| formula | symmetry | theory | m_spin(Sc) [Bohr magnetons] | m_spin(Fe) [Bohr magnetons] |
|---|---|---|---|---|
| C14 ScFe2 | P63/mmc | DFT (LDA) | 0.17 | 1.14 |